{"compound": "4H-SiC", "system": "P_C center, site 2a: 0 0 0.19", "method": "r²SCAN with HSE06 band edges", "remark": "further charges may be stable", "donor ionization energy (0/+1) [eV]": 0.05, "measured": "SiC (4H, P63mc): defect level below the conduction band 54 meV, or 0.054 eV (for P, donor, shallower of two levels)"}
{"compound": "tetragonal perovskite BaTiO3", "system": "La_Ba center", "method": "r²SCAN with HSE06 band edges", "remark": "further charges may be stable; By its imaginary polar vibration the perfect crystal would distort at 0 K, and these numbers are for the undistorted form", "donor ionization energy (0/+1) [eV]": 0.00}